First-principles data

formula, space group, theory, result
SnCaSr, "Pnma, #62", DFT (r2SCAN), average linear thermal expansion coefficient at 1000 K 15.9 ×10⁻⁶ K⁻¹
zincblende BeSe, "F-43m, #216", DFT (r2SCAN), average linear thermal expansion coefficient at 1000 K 10.2 ×10⁻⁶ K⁻¹; average linear thermal expansion coefficient at 1300 K 10.4 ×10⁻⁶ K⁻¹
Ir3YB2, "P6/mmm, #191", DFT (r2SCAN), average linear thermal expansion coefficient at 100 K 5.5 ×10⁻⁶ K⁻¹; average linear thermal expansion coefficient at 200 K 7.7 ×10⁻⁶ K⁻¹; average linear thermal expansion coefficient at 300 K 8.8 ×10⁻⁶ K⁻¹; average linear thermal expansion coefficient at 400 K 9.3 ×10⁻⁶ K⁻¹; average linear thermal expansion coefficient at 500 K 9.5 ×10⁻⁶ K⁻¹; average linear thermal expansion coefficient at 700 K 9.8 ×10⁻⁶ K⁻¹
marcasite-type RuAs2, -, DFT (r2SCAN), average linear thermal expansion coefficient at 100 K 3.4 ×10⁻⁶ K⁻¹; average linear thermal expansion coefficient at 200 K 5.9 ×10⁻⁶ K⁻¹; average linear thermal expansion coefficient at 300 K 6.6 ×10⁻⁶ K⁻¹; average linear thermal expansion coefficient at 400 K 6.9 ×10⁻⁶ K⁻¹; average linear thermal expansion coefficient at 500 K 7.0 ×10⁻⁶ K⁻¹; average linear thermal expansion coefficient at 700 K 7.1 ×10⁻⁶ K⁻¹
Si5O(PO4)6, R-3, DFT (r2SCAN), average linear thermal expansion coefficient at 100 K 1.0 ×10⁻⁶ K⁻¹; average linear thermal expansion coefficient at 200 K 2.7 ×10⁻⁶ K⁻¹; average linear thermal expansion coefficient at 300 K 4.0 ×10⁻⁶ K⁻¹; average linear thermal expansion coefficient at 400 K 4.8 ×10⁻⁶ K⁻¹; average linear thermal expansion coefficient at 500 K 5.4 ×10⁻⁶ K⁻¹; average linear thermal expansion coefficient at 700 K 6.0 ×10⁻⁶ K⁻¹
barium tetragermanate-type BaSi4O9, "P321, #150", DFT (r2SCAN), average linear thermal expansion coefficient at 1000 K 6.6 ×10⁻⁶ K⁻¹; average linear thermal expansion coefficient at 1300 K 6.8 ×10⁻⁶ K⁻¹
GeSe2, "Fdd2, #43", r2SCAN+rVV10, average linear thermal expansion coefficient at 1000 K 12.1 ×10⁻⁶ K⁻¹
orthorhombic Sb2Se3, Pnma, r2SCAN+rVV10, average linear thermal expansion coefficient at 1000 K 15.5 ×10⁻⁶ K⁻¹
Ga3Fe, "P42/mnm, #136", DFT (r2SCAN), average linear thermal expansion coefficient at 1000 K 9.6 ×10⁻⁶ K⁻¹; average linear thermal expansion coefficient at 1300 K 9.6 ×10⁻⁶ K⁻¹
orthorhombic ZnGeN2, "Pna21, #33", DFT (r2SCAN), average linear thermal expansion coefficient at 1000 K 6.9 ×10⁻⁶ K⁻¹; average linear thermal expansion coefficient at 1300 K 7.0 ×10⁻⁶ K⁻¹
Pt2YB, "P6222, #180", DFT (r2SCAN), average linear thermal expansion coefficient at 1000 K 8.4 ×10⁻⁶ K⁻¹; average linear thermal expansion coefficient at 1300 K 8.5 ×10⁻⁶ K⁻¹
Ni4HfP2, "P42/mnm, #136", DFT (r2SCAN), average linear thermal expansion coefficient at 1000 K 12.0 ×10⁻⁶ K⁻¹; average linear thermal expansion coefficient at 1300 K 12.2 ×10⁻⁶ K⁻¹
Ti3Zn2O8, "P4332, #212", DFT (r2SCAN), average linear thermal expansion coefficient at 1300 K 7.9 ×10⁻⁶ K⁻¹
MAX-phase GaTa2C, -, DFT (r2SCAN), average linear thermal expansion coefficient at 1000 K 7.9 ×10⁻⁶ K⁻¹; average linear thermal expansion coefficient at 1300 K 8.1 ×10⁻⁶ K⁻¹
Ba3ZnSb2O9, P63/mmc, DFT (r2SCAN), average linear thermal expansion coefficient at 1000 K 14.4 ×10⁻⁶ K⁻¹
Zn3MgO4, "Cm, #8", DFT (r2SCAN), average linear thermal expansion coefficient at 1300 K 6.7 ×10⁻⁶ K⁻¹